OsSb₂O₇ in #52 by r2SCAN+rVV10 -> unit-cell volume (40 atoms) 452.4 Å³, volume per atom 11.31 Å³
SnNb2S6 in P-3m1 by r2SCAN+rVV10 -> cell volume V 186.6 Å³, number of atoms in the cell 9
Cs₅Cd₂Tl₁₁ in #38 by r2SCAN+rVV10 -> volume of the conventional unit cell 1343 Å³, number of atoms in the cell 36
Zr3S in I-4 by GGA-PBEsol -> conventional cell volume 600.0 Å³, number of atoms in the cell 32
Mg3CuO4 in P2/m by GGA-PBE -> volume of the unit cell (Z = 2) 154.0 Å³
LaAu₃Zn in #62 by r²SCAN -> conventional cell volume (Z = 4) 418.6 Å³, volume per atom 20.93 Å³
Cs₂Li₂SeS in #12 by HSE06 -> volume of the conventional unit cell 736.3 Å³, number of formula units Z 4, volume per atom 30.68 Å³
Sr2Mg5Ag4 in Immm by r²SCAN -> cell volume 533.1 Å³, number of atoms in the cell 22, volume per atom 24.23 Å³
chloromagnesite (anhydrous magnesium chloride) by HSE06+D3 -> unit cell volume (hexagonal axes, 9 atoms) 205.8 Å³
SnO₂ (tin(IV) oxide) in #154 by MACE-MPA-0 (machine-learned potential) -> unit-cell volume 174.2 Å³, number of formula units Z 3
CsCaDyBr₆ in #163 by r2SCAN+rVV10 -> unit cell volume 724.0 Å³, number of formula units Z 2
Y4Fe3Rh6Si5 in R-3m by GGA-PBE -> conventional cell volume (hexagonal axes, 54 atoms) 855.9 Å³, volume per atom 15.85 Å³
IrNiO4 in I41md by GGA-PBEsol -> conventional cell volume 234.0 Å³, number of formula units Z 4
TlVAsI₆ in #149 by r2SCAN+U+rVV10 -> cell volume V 347.5 Å³, number of atoms in the cell 9
MgCu2 in Fd-3m by vdW-DF3-opt2 -> conventional cell volume (Z = 8) 342.7 Å³
CSi₃ in #156 by rSCAN -> volume of the unit cell 58.62 Å³, number of formula units Z 1
RbBaSbCl₆ in #149 by r2SCAN+rVV10 -> cell volume (9 atoms) 320.1 Å³
RaAuSeF in P4/nmm by r²SCAN -> cell volume 188.0 Å³, number of atoms in the cell 8
Fe₈Co₄NiPd₃ in #25 by EAM (force field) -> cell volume 195.7 Å³, number of formula units Z 1, volume per atom 12.23 Å³
Ca₃AgIn₂ in #123 by LDA -> cell volume V (Z = 1) 149.1 Å³, volume per atom 24.86 Å³
In3AlN4 in P3m1 by GGA-PBEsol -> volume of the unit cell 113.1 Å³, number of atoms in the cell 8
ZnZrN₂ in #166 by r²SCAN -> unit cell volume (hexagonal axes, Z = 3) 136.0 Å³, volume per atom 11.33 Å³
BaPt₂P₃ in #14 by r2SCAN+rVV10 -> unit-cell volume (Z = 4) 537.1 Å³
YSn in #11 by rev-vdW-DF2 -> unit cell volume (Z = 2) 108.7 Å³